{"compound": "indium aluminum antimonide (In7AlSb8)", "space_group": "F-43m, #216", "method": "r2SCAN+rVV10", "ΔE_hull [meV/atom]": 5, "cohesive energy of the solid [eV per atom]": 2.99, "theoretical density [g/cm3]": 5.52, "formation energy with SOC [eV per atom]": -0.202}
{"compound": "yttrium scandium aluminum nitride (YScAl2N4)", "space_group": "C2/m, #12", "system": "(001) in-plane biaxial strain of +4.5%", "method": "DFT-r2SCAN", "out-of-plane strain normal to (001) [%]": -4.191}
{"compound": "Co-Pd compound CoPd2", "space_group": "Immm, #71", "system": "spiral magnetic structure, 90° turn angle", "method": "DFT (LDA)", "calculated band gap [eV]": 0.00}
{"compound": "Y-Sc compound Y8Sc", "space_group": "I4/mmm, #139", "method": "DFT-r2SCAN", "average QTAIM charge of Y [e]": 0.06, "average QTAIM charge of Sc [e]": -0.24}
{"compound": "Sc-Mg-Fe compound Sc4Mg3Fe", "space_group": "P4/mmm, #123", "method": "DFT-r2SCAN", "remark": "the magnetic order is undecided", "largest atomic magnetic moment [μ_B]": 2.18, "magnetization [T]": 0.00, "modulus of the electron spin polarization P(EF) [%]": 0.00, "ferromagnetic stabilization energy relative to the lowest competing magnetic order [meV per magnetic atom]": 0.0}
{"compound": "lanthanum scandium sulfide (La3ScS6)", "space_group": "Pnnm, #58", "method": "DFT-r2SCAN", "highest lattice vibrational frequency [1/cm]": 396, "highest long-wavelength LO phonon frequency ωLO [1/cm]": 396, "mean phonon frequency [1/cm]": 184, "Debye temperature θD from the average phonon frequency [K]": 353, "largest gap in the phonon spectrum [1/cm]": 7, "energy of zero-point lattice vibrations [meV/atom]": 34.3}
{"compound": "rubidium manganese molybdenum oxide (RbMnMo2O8)", "space_group": "C2/m, #12", "method": "r2SCAN+U shifted to the HSE06 gap", "long-wavelength limit of the optical refractive index n∞": 1.87, "ion-clamped dielectric constant": 3.49, "index of refraction at 589 nm": 1.92, "zero-frequency electronic birefringence Δn(0)": 0.038, "birefringence value (Δn) at λ = 589 nm": 0.047, "Abbe number": 26}
{"compound": "In4AlP4Bi", "space_group": "Imm2", "method": "DFT (LDA)", "electronic density of states near the Fermi level (within about 0.2 eV) [states/eV per atom]": 0.067}